Ag$_2$CaGeS$_4$ (No. 111)
functional: DFT-HSE06
theoretical VBM–CBM gap: 1.9 eV

CaGe$_4$O$_9$ (No. 5), V$_\text{Ge}$, 4c site (0.22, 0.29, 0.32)
functional: r²SCAN with HSE06 band edges
remark: further charges may be stable
number of unpaired electrons in the -3 charge state: 1
number of unpaired electrons in the -4 charge state: 0.00

Mn$_{15}$PbS$_{16}$ (No. 166)
functional: DFT-HSE06
density ρ: 4.40 g/cc

non-crystalline Sn$_{0.56}$Zn$_{0.44}$O$_{1.56}$
functional: r²SCAN+rVV10
remark: a learned potential made the glass
density ρ: 6.34 g/cc

CoCN2 (P63/mmc)
functional: MACE-MPA-0 (machine-learned potential)
lowest q = 0 optical phonon frequency ν$_{opt}$ (minus sign if imaginary): 60.53 1/cm

Ga$_6$NiSr (No. 123)
functional: DFT-r2SCAN
remark: metallic, and in good metals electrons carry most of the heat
κ$_e$ (Wiedemann–Franz, 300 K): 50 W/(m K)
B/G ratio: 1.87
longitudinal speed of sound: 4.50 km/s
shear-wave speed c$_s$: 2.51 km/s
mean sound velocity v$_m$: 2.80 km/s
Debye temperature θ$_D$: 316 K
minimum lattice thermal conductivity: 0.76 W/(m K)

baddeleyite-type O$_2$Ti (No. 14), Al$_\text{Ti}$
functional: DD-RSH-CAM
(+1/0) donor level above the valence band: 0.67 eV
(+1/0) donor level below the conduction band: 3.80 eV
(0/-1) acceptor level above the valence band: 1.23 eV
(0/-1) acceptor level below the conduction band: 3.24 eV

Hf$_2$PdSb$_3$ (No. 115), dilute-limit Al incorporation
functional: DFT-r2SCAN
remark: it replaces Pd; with a chemical potential of -1.09 eV for the replaced atom
heat of solution ΔH$_{sol}$ from the pure element: -1.01 eV